First-principles data

crystal; symmetry; theory; result
tetragonal YZn5Sb; P4/mmm, no. 123; HSE06; "conventional cell volume 145.4 Å³; number of formula units Z 1"
tetragonal Cs2NbOCl5; I4mm, no. 107; GGA-PBEsol; conventional cell volume (18 atoms) 526.9 Å³